[r2SCAN meta-GGA] Pd₄GaGe in Pnma, orthorhombic: magnetic moment = 0.00 μB/formula unit
[r2SCAN meta-GGA] CoAu₄Al₄ in Cmmm, orthorhombic: magnetic moment = 0.00 μB/formula unit
[PBEsol+U] PrTeCl in P4/nmm (remark: other calculations of this phase find no net moment): magnetic moment = 2.00 μB/formula unit
[r2SCAN meta-GGA] Pb₁₆Ti₁₅WO₄₈ in I4mm, tetragonal (remark: the magnetic order is undecided): magnetic moment = 0.63 μB/formula unit
[r2SCAN meta-GGA] MnZnCd₂In₃ in C2/m, monoclinic (remark: another spin order may be lower): magnetic moment = 3.77 μB/formula unit
[r2SCAN meta-GGA] BaMg₆Hg₄ in P6̄m2, hexagonal: magnetic moment = 0.00 μB/formula unit
[r²SCAN+D4] higher manganese silicide Mn₁₅Si₂₆: magnetic moment = 0.97 μB/formula unit
[PBEsol+SOC] Co₃Pd in P6₃/mmc, hexagonal: magnetic moment = 5.59 μB/formula unit
[r²SCAN+U] LiCrVO₄ in Imma, orthorhombic (remark: the magnetic order is undecided): magnetic moment = 0.00 μB/formula unit
[DFT (PBEsol)] ZrTiMn₂Co₂ in Imm2, orthorhombic (remark: another spin order may be lower): magnetic moment = 1.75 μB/formula unit
[r2SCAN meta-GGA] ScHfCu2As3 in R3m: magnetic moment = 0.00 μB/formula unit
[rev-vdW-DF2] GeTe₃ in Pmm2, orthorhombic: magnetic moment = 0.00 μB/formula unit
[r2SCAN meta-GGA] Fe₃CoP₂ in P2₁/m, monoclinic: magnetic moment = 5.19 μB/formula unit
[r2SCAN meta-GGA] Ta₄NiGa in P4/mcc, tetragonal: magnetic moment = 0.00 μB/formula unit
[DFT (PBE)] K₃NbSe₄ in Cmc2₁, orthorhombic: magnetic moment = 0.00 μB/formula unit
[r²SCAN+U] NaMo2O2(PO4)(P2O7) in P-1 (remark: the magnetic order is undecided): magnetic moment = 0.00 μB/formula unit